Simulation summary

formula  space group  case  method  remark  result
Eu-Mg-Zn-Al compound Eu<sub>2</sub>MgZnAl<sub>6</sub>  C222  +1.5% biaxial strain in the (100) plane  HISS  doubtful  density of states within about 0.2 eV of the Fermi level 0.198 states/eV per atom
Ba-Ca-Sn compound BaCa<sub>2</sub>Sn  Cmcm  (001) face, 18.0 Å film  r²SCAN  -  density of states within about 0.2 eV of the Fermi level 0.778 states/eV per atom
Y8Pd  P-62m  -  SCAN  -  density of states within about 0.2 eV of the Fermi level 1.291 states/eV per atom
La-Y-Ga-Al compound LaYGaAl  Amm2  -  LDA  -  density of states within about 0.2 eV of the Fermi level 0.887 states/eV per atom; mean Fermi velocity 2.350 10⁵ m/s
Co-Cu compound Co<sub>3</sub>Cu  R-3m  -  r2SCAN+rVV10  -  density of states within about 0.2 eV of the Fermi level 0.686 states/eV per atom; mean Fermi velocity 4.201 10⁵ m/s; spin polarisation near the Fermi level -61.68 %; largest spin moment on one atom 1.908 μB
Pt-Ag compound Pt<sub>5</sub>Ag  P4/mmm  +1.6% biaxial strain in the (100) plane  LDA  -  density of states within about 0.2 eV of the Fermi level 1.395 states/eV per atom; energy relative to the unstrained cell 8.991 meV/atom; mean in-plane stress, positive in tension 6.000 GPa
Gd-Co-Pb compound GdCoPb<sub>5</sub>  P4/mmm  +2% biaxial strain in the (001) plane, other dimensions held  PBEsol  -  density of states within about 0.2 eV of the Fermi level 0.704 states/eV per atom; largest spin moment on one atom 6.925 μB; energy relative to the unstrained cell 7.862 meV/atom; mean in-plane stress, positive in tension 2.410 GPa
Rh-Ni-Cu compound RhNiCu<sub>6</sub>  P4/mmm  -  PBEsol  -  density of states within about 0.2 eV of the Fermi level 0.737 states/eV per atom; shear modulus (Hill average) 53.39 GPa; Young's modulus (Hill average) 146.4 GPa; elastic constant C11 217.9 GPa; elastic constant C12 180.9 GPa; elastic constant C13 171.4 GPa